First-principles data

Within DFT (r2SCAN), ZnGa$_2$Se$_3$S [P1, #1] is found to have a high-frequency dielectric constant ε$_∞$ of 6.43, a lattice contribution to the permittivity ε$_{latt}$ of 3.09, a refr. index of 2.54, a linear birefringence of 0.038, a reflectance R (hν < E$_g$) of 0.189 and an α$_{el}$ of 25.2 Å³ per formula unit.
Within r2SCAN+rVV10, La$_2$Pt$_2$O$_7$ [Fd$\bar{3}$m, #227] is found to have a formation energy of -2.17 eV/atom.